Computed values

Formula & Space group & Functional & Result \\
\hline
SnGe & Pmna & AM05 & volume of the unit cell (8 atoms) 230.7 Å³ \\
CdGa$_{4}$Sb$_{4}$Se & Imm2 & DFT-r2SCAN & volume of the unit cell (20 atoms) 576.6 Å³ \\
2H-NbSe$_{2}$ & - & optB88-vdW & volume of the unit cell 136.5 Å³; number of formula units Z 2; volume per atom 22.76 Å³ \\
Rb2CsKAg4Se4 & C2/m & PET-OMat-S (machine-learned potential) & volume of the unit cell 749.6 Å³; number of formula units Z 2 \\